Computed values

Q: What does r²SCAN with HSE06's shift give for amorphous Ge15P15Se35Te35 (remark: a learned potential made the glass; this method failed a lab check: Tauc gap, between like materials)?
A: The calculated E<sub>Tauc</sub> is 1.03 eV.

Q: What does r²SCAN with HSE06's shift give for amorphous Al61Zr32Nb7 oxide (remark: a learned potential made the glass)?
A: The calculated E<sub>Tauc</sub> is 4.664 eV and the index of refraction at 633 nm is 1.920.

Q: What does r²SCAN with HSE06's shift give for a-Sn<sub>0.72</sub>Al<sub>0.19</sub>Ga<sub>0.09</sub>O<sub>1.86</sub> (remark: a learned potential made the glass)?
A: The calculated E<sub>Tauc</sub> is 2.599 eV and the index of refraction at 633 nm is 2.000.

Task: estimate the r²SCAN with HSE06's shift result for a-Si<sub>0.71</sub>B<sub>0.23</sub>P<sub>0.06</sub>O<sub>1.915</sub> (remark: a learned potential made the glass).
Answer: calculated E<sub>Tauc</sub> 8.108 eV and index of refraction at 633 nm 1.467

Q: What does r²SCAN with HSE06's shift give for a-Y<sub>0.5</sub>Ti<sub>0.26</sub>Al<sub>0.24</sub>O<sub>1.63</sub> (remark: a learned potential made the glass)?
A: The calculated E<sub>Tauc</sub> is 4.527 eV and the index of refraction at 633 nm is 2.009.

Q: What does r²SCAN with HSE06's shift give for a-Si<sub>0.53</sub>Al<sub>0.26</sub>Ca<sub>0.21</sub>O<sub>x</sub>N<sub>y</sub> (N/(N+O) = 0.33) (remark: a learned potential made the glass)?
A: The calculated E<sub>Tauc</sub> is 5.490 eV and the index of refraction at 633 nm is 1.743.

Task: estimate the r²SCAN with HSE06's shift result for a-Hf<sub>0.88</sub>Ta<sub>0.12</sub>O<sub>2.06</sub> (remark: a learned potential made the glass).
Answer: calculated E<sub>Tauc</sub> 5.011 eV and index of refraction at 633 nm 2.108

Q: What does r²SCAN with HSE06's shift give for amorphous As44Te56 (remark: a learned potential made the glass; this method failed a lab check: Tauc gap, between like materials)?
A: The calculated E<sub>Tauc</sub> is 0.726 eV.

Task: estimate the r²SCAN with HSE06's shift result for a-Ge<sub>11</sub>Si<sub>29</sub>Te<sub>60</sub> (remark: a learned potential made the glass; this method failed a lab check: Tauc gap, between like materials).
Answer: calculated E<sub>Tauc</sub> 1.102 eV

Q: What does r²SCAN with HSE06's shift give for amorphous Al63Sr37 oxide (remark: a learned potential made the glass)?
A: The calculated E<sub>Tauc</sub> is 5.167 eV and the index of refraction at 633 nm is 1.681.

Q: What does r²SCAN with HSE06's shift give for a-Zr<sub>0.33</sub>Ti<sub>0.3</sub>Hf<sub>0.23</sub>Al<sub>0.14</sub>O<sub>1.93</sub> (remark: a learned potential made the glass)?
A: The calculated E<sub>Tauc</sub> is 4.38 eV and the index of refraction at 633 nm is 2.164.

Task: estimate the r²SCAN with HSE06's shift result for amorphous Al51B25Si24 oxynitride with 19% N (remark: a learned potential made the glass).
Answer: calculated E<sub>Tauc</sub> 5.65 eV and index of refraction at 633 nm 1.661